Simulation summary

lanthanum diarsenide (Cc), As 3d core level, reference: arsenic, in space group 166 by DFT (r2SCAN) => binding energy from the valence band top 40.08 eV, binding energy shift -1.62 eV, initial state part of the shift -1.73 eV, screening part of the shift 0.11 eV
O5VY2 (C2/c), Y 3d5/2 core level by hybrid DFT (HSE06) => binding energy from the valence band top 155.33 eV
2H-molybdenum disulfide, Mo 3d core level, reference: molybdenum, in space group 229 by DFT (r2SCAN) => binding energy from the valence band top 228.71 eV, binding energy shift 0.81 eV, initial state part of the shift 0.54 eV, screening part of the shift 0.27 eV
ordered Ga0.75Al0.25P (I-42m), Ga 2p core level, reference: gallium, in space group 64 by DFT (r2SCAN) => binding energy from the valence band top 1116.38 eV, binding energy shift -0.02 eV, initial state part of the shift -0.72 eV, screening part of the shift 0.69 eV
zinc blende aluminum antimonide, Al 2p core level, reference: aluminium, in space group 225 by DFT (r2SCAN) => binding energy from the valence band top 72.84 eV, binding energy shift 0.14 eV, initial state part of the shift -0.24 eV, screening part of the shift 0.38 eV
Bi3SbTe6 (R-3m), Te 3d core level, reference: NiTe2, in space group 164 by DFT (r2SCAN) => binding energy from the valence band top 572.20 eV, binding energy shift -0.42 eV, initial state part of the shift -0.74 eV, screening part of the shift 0.32 eV
ordered Ga0.5Al0.5N (Pmc21), N 1s core level, reference: TiN, in space group 225 by DFT (r2SCAN) => binding energy from the valence band top 395.15 eV, binding energy shift -2.02 eV, initial state part of the shift -3.25 eV, screening part of the shift 1.23 eV
B6HfO18Sr7 (R-3), Hf 4f7/2 core level by hybrid DFT (HSE06) => binding energy from the valence band top 14.21 eV